First-principles data

crystal; space group; system; functional; theoretical band gap Eg [eV]; measured
B8 MgTe; -; uniaxially strained by -1% along [1-100]; DFT-PBEsol; 0.85; unstrained MgTe (phase not stated): band gap = 3.5 eV (approximate)
KLu(CO₃)₂; C2/c, #15; -; DFT-HSE06; 6.44; -
HfReSi; P-62m, #189; with the lattice vectors of TaReSi; BEEF-vdW; 0.00; -
Ca₂Zr₂BiSb; P4mm, #99; -; r2SCAN+rVV10; 0.00; -
BaPdUO₆; P-31c, #163; -; DFT-HSE06; 2.97; -
Cd2Zn5Se7; R3m; -; DFT-HSE06; 1.83; -
VZrS₂Se₂; P-3m1, #164; external pressure of 2 GPa; revTPSS; 0.00; -
HfNi4Au; F-43m; -; DFT (LDA); 0.00; -